Computed values

Within N12, MgPd2Sr(11-20) surface (No. 166) (4.5 Å thick film) is found to have a calculated band gap of 0.00 eV.

Within r²SCAN+rVV10 with HSE06 band edges, I-42d ZnSnAs2(110) on P42/mnm MgF2(101), fit 2 is found to have a valence offset (film less substrate) of 5.45 eV and a conduction offset (film less substrate) of -3.54 eV.

Within r²SCAN+rVV10, GaInSSe (No. 164) is found to have a hole mass (in the ab plane) of 2.0 m_e and a hole mass (along c) of 0.16 m_e.

Within r²SCAN with HSE06 band edges, a samarium-on-aluminum substitution in krieselite (Al2F2GeO4) (in the growth that favours it most) is found to have a formation energy with Fermi level at valence band top (charge +1) of 1.99 eV, a formation energy with Fermi level at valence band top (charge 0) of 3.26 eV, a formation energy with Fermi level at valence band top (charge -1) of 9.75 eV and a formation energy with Fermi level at valence band top (charge -2) of 15.62 eV.

Silicon at the aluminum position (Si(Al)) in AlGaN2 (No. 26) (defect formation energy minimized over growth conditions) was studied in r²SCAN with HSE06 band edges, where its formation energy with Fermi level in mid gap equals -0.37 eV.

WC(11-20) (P-6m2)/ZrTe(10-11) (P-6m2) was studied in r²SCAN+rVV10, where its shortest distance across equals 2.11 Å.

Within MS0, CdMgTe6Zn4 (No. 156) is found to have a calculated smallest direct gap of 1.211 eV.

Within r²SCAN+U, Sr3LaCr2O8 (Amm2) is found to have an elastic constant (C11) of 280 GPa, an elastic constant (C12) of 95.3 GPa, an elastic constant (C13) of 88.1 GPa, an elastic constant (C22) of 273 GPa, an elastic constant (C23) of 85.1 GPa and an elastic constant (C33) of 271 GPa.

Within PET-OMat-S (machine-learned potential), Bi3CuHf2 (No. 115) is found to have a lowest optical phonon at the zone centre (negative if imaginary) of 48.33 cm⁻¹.

Fe3GePo2(0001) surface (No. 194) (spin-paired calculation) was studied in DFT (r2SCAN), where its surface energy equals 0.09 J/m2.

L10 CoPt(201) surface was studied in DFT (r2SCAN), where its work function equals 4.79 eV.

the ZnS0.3125Se0.6875/Cd0.125Mg0.875S heterojunction grown on Zn0.625Cd0.375S(001) was studied in HSE06+SOC, where its electron barrier from the first layer into the second equals 0.240 eV, its hole barrier from the first layer into the second equals 1.246 eV, its calculated first layer's gap equals 2.557 eV and its calculated second layer's gap equals 4.043 eV.

Within DFT (r2SCAN), CoSbV (No. 216) is found to have a mean Bader charge (V) of 1.06 e, a mean Bader charge (Co) of -0.74 e and a mean Bader charge (Sb) of -0.32 e.

NbO4V (No. 35) was studied in r²SCAN+U, where its spontaneous polarisation equals 31.3 μC/cm² and its switching barrier upper bound equals 1.1 meV/atom.

Within r²SCAN+rVV10, Ba2OTe (No. 129) (at a temperature of 300 K) is found to have a median speed (heat carriers along the worst direction) of 1.3 km/s and a median lifetime (heat carriers along the worst direction) of 11 ps.

Rh2P(111) (Fm-3m)/MgBe2N2(0001) (P-3m1) was studied in r²SCAN+rVV10 (remark: this method failed a lab check: work of separation), where its work of separation equals 1.06 J/m².

Within r²SCAN+SOC, AgBiO2 (No. 194) is found to have a valence spin splitting of 0.00 meV, a valence spin splitting coefficient α of 0.00 eV Å, a conduction spin splitting of 0.00 meV and a conduction spin splitting coefficient α of 0.00 eV Å.

AsIrTe (No. 198) was studied in r²SCAN shifted to the HSE06 gap, where its refractive index at long wavelengths equals 3.95, its electronic permittivity equals 15.6, its refractive index at 589 nm equals 4.95, its onset of direct absorption at 1 per μm equals 2.02 eV, its calculated onset above band gap equals 0.54 eV and its onset of direct absorption at 10 per μm equals 2.30 eV.

Within r²SCAN+rVV10, Br4KTl (No. 62) is found to have a density of 4.21 g/cm³, an energy above competing phases of 31 meV/atom and a cohesive energy of 2.57 eV/atom.

Pt5ScZn4 (No. 123) was studied in DFT (r2SCAN), where its states at the Fermi level equals 0.30 per eV per atom.

Within r²SCAN+rVV10, P63/mcm Ti5Si3(10-10) on Pm-3m BaZrO3(110) (remark: this method failed a lab check: work of separation) is found to have a work of separation of 2.49 J/m².

Within DFT (r2SCAN), NbP2Pd (No. 62) is found to have an absorption of a small sphere in water (400 to 700 nm) of 12 μm²/μm³ and an absorption of a small sphere in water (700 to 1350 nm) of 4.3 μm²/μm³.

Holes in CsSmO2 (P63/mmc) was studied in r²SCAN+SOC, where its highest power factor over relaxation time (300 K) equals 24 ×10¹⁰ W/(m K² s), its highest power factor over relaxation time (600 K) equals 31 ×10¹⁰ W/(m K² s) and its highest power factor over relaxation time (900 K) equals 33 ×10¹⁰ W/(m K² s).

Hf3Sn (Pm-3n) was studied in MS2, where its density of states within about 0.2 eV of the Fermi level equals 1.220 states/eV per atom.